CHGNet 0.3.0 (machine-learned potential) predicts that rock-salt GeS (Fm-3m) has a conventional cell volume (8 atoms) of 159.4 Å³ and a volume per atom of 19.92 Å³.
DFT (r2SCAN) gives IrCu2 (P-62m, hexagonal) a conventional cell volume (Z = 3) of 116.4 Å³.
DFT (r2SCAN) predicts that orthorhombic PdGe has a conventional cell volume of 129.1 Å³ and a number of atoms in the cell of 8.
DFT (r2SCAN) predicts that Th2TiOsIr2Al8 (Cmcm, orthorhombic) has a conventional cell volume (56 atoms) of 976.6 Å³.
DFT (LDA) predicts that FeTe (P6_3/mmc, hexagonal) (remark: doubtful) has a conventional cell volume of 65.80 Å³ and a number of formula units Z of 2.
DFT (LDA) predicts that NiPtPb2 (P-3m1) has a conventional cell volume (Z = 1) of 78.40 Å³ and a volume per atom of 19.60 Å³.
HSE12s predicts that Nb8AlGaGe2 (P422) has a conventional cell volume of 202.4 Å³ and a number of formula units Z of 1.
BEEF-vdW gives InTe (Fm-3m, cubic) a conventional cell volume of 258.2 Å³, a number of formula units Z of 4 and a volume per atom of 32.27 Å³.